DFT results

| crystal | symmetry | functional | remark | result |
|---|---|---|---|---|
| Ca3AuN | Pnma, no. 62 | DFT-r2SCAN | - | E above hull 30 meV atom⁻¹; crystal binding energy relative to isolated atoms 3.74 eV per atom; DOS at the Fermi level 0.53 per eV per atom; band-structure Sommerfeld coefficient γ<sub>band</sub> 6.25 mJ/(mol K²); volumetric mass density 4.96 g/cm³; formation energy per atom including spin-orbit coupling -0.864 eV per atom |
| amorphous Sb<sub>42</sub>Se<sub>35</sub>Te<sub>23</sub> | - | r2SCAN+rVV10 | a learned potential made the glass | lattice vibrational entropy at 300 K 5.70 k_B per atom; zero-point vibrational energy 19.5 meV atom⁻¹ |